First-principles data

Crystal, Symmetry, Functional, Remark, Result
HfV3Ru4, P4/mmm, HSE06 hybrid DFT, doubtful, cell volume V 114.9 Å³; number of atoms in the cell 8
Pb2TeS, P4/mmm, DFT (PBEsol), -, cell volume V 121.4 Å³; number of formula units Z 1
Ge3Si3N8, Pm, DFT (PBE), -, cell volume V 162.9 Å³; number of formula units Z 1
ScTaMo4, F-43m, PET-OMat-S (machine-learned potential), -, cell volume V 422.5 Å³; number of atoms in the cell 24
ThBe2H2, P6/mmm, r2SCAN meta-GGA, -, cell volume V (Z = 1) 55.10 Å³
MnWO4(SeO3), P21/c, r²SCAN+U+rVV10, -, cell volume V (Z = 4) 482.8 Å³; volume per atom 12.07 Å³
cubic magnesium germanide, -, DFT (PBEsol), -, cell volume V (12 atoms) 257.5 Å³
Ta2CrMn2Co, C2/m, vdW-DF2, -, cell volume V 166.4 Å³; number of atoms in the cell 12; volume per atom 13.87 Å³
KZnBi, P4/nmm, PBEsol+D3(BJ), -, cell volume V (6 atoms) 165.4 Å³
mercury(II) hexafluorosilicate, R-3, r²SCAN+rVV10, -, "cell volume V (hexagonal axes, 24 atoms) 287.8 Å³"
Ba2CuPdSn6, Amm2, SOGGA11, -, cell volume V 568.8 Å³; number of formula units Z 2
IrCo2CuAl4, R-3m, r2SCAN meta-GGA, "doubtful: the cells may be in different spin or electronic states, so their differences needn't come from the stated change", cell volume V (hexagonal axes) 294.9 Å³; number of atoms in the cell 24
chromium(II) fluoride, P-1, r2SCAN meta-GGA, -, cell volume V 158.3 Å³; number of formula units Z 4
CrFe2Pt9, P4/mmm, PET-OMat-S (machine-learned potential), -, cell volume V (Z = 1) 178.8 Å³; volume per atom 14.90 Å³
Ca3Ag2Ga, Cmmm, WC, -, cell volume V (Z = 2) 288.0 Å³
Y3Fe8Al, R3m, r2SCAN meta-GGA, -, "cell volume V (hexagonal axes, 36 atoms) 570.6 Å³"